First-principles data

PaCm4O10 (space group I4/mmm)
functional: r2SCAN
formation enthalpy with spin-orbit coupling: -3.403 eV atom⁻¹
N(EF) with SOC: 0.39 per eV per atom